Computed values

## Pu-Ni-Ir compound PuNiIr (space group Imma)
DFT (r2SCAN) results
spectral extent of optical hyperbolicity: 0.00 eV
mean ε2 over 800–2500 nm (interband only, no Drude term): 57

## C4H9PO4Se (space group Pc), at 2 GPa
r2SCAN+D3(BJ) results
calculated E_gap: 3.76 eV

## YbPO4 (space group I41/amd)
DFT (r2SCAN) results
energy above hull (E_hull): 0.0 meV atom⁻¹
E_coh: 5.88 eV per atom
crystal density: 6.40 g/cm^3

## C20H10O2 (space group C2/c)
r2SCAN+rVV10 results
energy above hull (E_hull): 206 meV atom⁻¹
E_coh: 5.78 eV per atom
crystal density: 1.54 g/cm^3